{"compound": "TiNi3SiGe", "space_group": "P-6m2", "system": "at 6 GPa", "method": "DFT (LDA)", "density of states within about 0.2 eV of the Fermi energy [states/eV per atom]": 0.698}
{"compound": "Ti6ZnSn", "space_group": "P4/mmm", "system": "+1.5% biaxial (001) strain at constant perpendicular cell length", "method": "DFT (r2SCAN)", "density of states within about 0.2 eV of the Fermi energy [states/eV per atom]": 1.077, "energy difference ΔE with respect to the unstrained lattice [meV/atom]": 5.204, "mean in-plane normal stress in the tension-positive convention [GPa]": 3.731}
{"compound": "NiB (nickel monoboride)", "space_group": "P63/mmc", "method": "DFT-PBEsol", "density of states within about 0.2 eV of the Fermi energy [states/eV per atom]": 0.606, "Fermi velocity averaged over the Fermi surface [10⁵ m/s]": 3.552, "Drude ħω_p (rms average over x, y and z) [eV]": 6.062, "free-carrier plasma energy in the ab plane [eV]": 6.165, "intraband plasma frequency ω_p (E ∥ c) [eV]": 5.852, "ρ × λ (directional average) [10⁻¹⁶ Ω m²]": 7.117}
{"compound": "Sc2ZnAl", "space_group": "Pmma", "method": "MS2", "density of states within about 0.2 eV of the Fermi energy [states/eV per atom]": 0.618}